DFT results

NiLaAsH (space group P4/nmm) was studied in r²SCAN, where its formation energy equals -0.9 eV per atom.
Within r²SCAN, NbLa$_2$SiN$_5$ (space group Cc) is found to have a formation energy of -1.5 eV per atom.
NbSeS$_2$ (space group P2$_1$/m) was studied in r2SCAN+rVV10, where its formation energy equals -0.9 eV per atom.
FeLiO$_2$ (space group Pna2$_1$) was studied in r2SCAN+U, where its formation energy equals -1.9 eV per atom. As measured, FeLiO2 (cubic, Fm-3m) has a formation enthalpy of -769 kJ/mol (298 K).